Computed values

Ni3TeO6 (R3); LAK; unit cell volume (hexagonal axes, 30 atoms): 319.8 Å³; volume per atom: 10.66 Å³
AlSiAsO5 (C2/m); r2SCAN meta-GGA; unit cell volume: 428.8 Å³; number of atoms in the cell: 32
cubic Ni2SnO4 (Fd-3m); DFT (PBEsol) (remark: not the ground state); unit cell volume (56 atoms): 612.9 Å³
Ba2Mg4Zn3Ga (P-4m2); r2SCAN meta-GGA; unit cell volume: 263.2 Å³; number of formula units Z: 1
tetragonal Sc5RuAl4 (P4/mmm); r2SCAN meta-GGA; unit cell volume: 185.8 Å³; number of formula units Z: 1; volume per atom: 18.58 Å³
tetragonal SmScSi (I4/mmm); DFT (PBEsol); unit cell volume: 282.3 Å³; number of atoms in the cell: 12
HgGa4As4S (Cm); HSE06+D3; unit cell volume (20 atoms): 450.6 Å³; volume per atom: 22.53 Å³
half-Heusler YNiBi (F-43m); r2SCAN meta-GGA; unit cell volume: 268.3 Å³; number of atoms in the cell: 12; volume per atom: 22.36 Å³
rhombohedral Ti6VMoC4 (R3m); DFT (PBEsol); unit cell volume (hexagonal axes, Z = 3): 447.9 Å³
monoclinic CsSc4Se6 (P2/m); DFT (PBEsol); unit cell volume (11 atoms): 296.0 Å³
InHfSb (P4/nmm); vdW-DF3-opt2; unit cell volume (Z = 2): 144.0 Å³; volume per atom: 24.00 Å³
trigonal Hf2O (P-3m1); r2SCAN meta-GGA; unit cell volume: 45.47 Å³; number of atoms in the cell: 3
tetragonal ScRu2NbTe2 (P-4m2); r2SCAN meta-GGA; unit cell volume: 120.1 Å³; number of atoms in the cell: 6
MgLaSn (I4/mmm); SevenNet-l3i5 (machine-learned potential); unit cell volume (12 atoms): 347.8 Å³
tetragonal TiAg (I41/amd); EAM (force field); unit cell volume: 141.7 Å³; number of formula units Z: 4
monoclinic Al2GeSiO7 (Cm); SevenNet-0+D3(BJ) (machine-learned potential); unit cell volume: 232.6 Å³; number of formula units Z: 2
LiO (P-62m); DFT (PBE); unit cell volume (12 atoms): 100.3 Å³; volume per atom: 8.359 Å³
rhombohedral Sc2ZrTi2N5 (R-3m); r2SCAN meta-GGA; unit cell volume (hexagonal axes): 321.0 Å³; number of formula units Z: 3; volume per atom: 10.70 Å³
rhombohedral KCrF6 (R-3); r2SCAN+U; unit cell volume (hexagonal axes): 330.0 Å³; number of formula units Z: 3
NiAs-type PtSb; r2SCAN meta-GGA; unit cell volume: 83.53 Å³; number of atoms in the cell: 4
rhombohedral Nb3Mo3AgAl (R3); r2SCAN meta-GGA; unit cell volume (hexagonal axes, Z = 3): 396.2 Å³; volume per atom: 16.51 Å³
rhombohedral Ni4AgCuSn2 (R-3m); PET-OMat-S (machine-learned potential); unit cell volume (hexagonal axes, Z = 3): 336.6 Å³; volume per atom: 14.02 Å³
orthorhombic Co5Ti6 (Immm); HSE06 hybrid DFT; unit cell volume (22 atoms): 296.3 Å³
cubic LaYGaIn (F-43m); PET-OMAD-S (machine-learned potential); unit cell volume: 410.6 Å³; number of atoms in the cell: 16
tetragonal Cd2SiO4 (cadmium orthosilicate) (I-42d); MACE-MPA-0 (machine-learned potential); unit cell volume (28 atoms): 401.5 Å³; volume per atom: 14.34 Å³
D023 MnPd3; DFT (PBEsol) (remark: not the ground state); unit cell volume (Z = 4): 230.0 Å³
monoclinic ordered BeSiP1.5Sb0.5 (C2); r2SCAN meta-GGA; unit cell volume: 294.6 Å³; number of atoms in the cell: 16; volume per atom: 18.41 Å³
WCo3 (P-6m2); r2SCAN meta-GGA (remark: doubtful); unit cell volume: 49.07 Å³; number of formula units Z: 1; volume per atom: 12.27 Å³
monoclinic RaW3O10 (P21/c); r2SCANh; unit cell volume (Z = 4): 808.1 Å³
TiGe2N4 (R-3m); r2SCAN meta-GGA; unit cell volume (hexagonal axes, Z = 3): 248.8 Å³
hexagonal Li2ZnSi (P63/mmc); r2SCAN meta-GGA; unit cell volume (Z = 2): 124.9 Å³
trigonal InB2NSb2 (P3m1); DFT-LDA; unit cell volume (6 atoms): 102.2 Å³